Computed values

| formula | symmetry | functional | remark | elastic constant C11 [GPa] | elastic constant C12 [GPa] | elastic constant C13 [GPa] | elastic constant C33 [GPa] | elastic constant C44 [GPa] | elastic constant C14 [GPa] |
|---|---|---|---|---|---|---|---|---|---|
| Ba2PtIn6 | P-3m1 | r²SCAN | elastically unstable | 20.1 | 47.0 | 36.6 | 78.3 | 8.0 | -19.2 |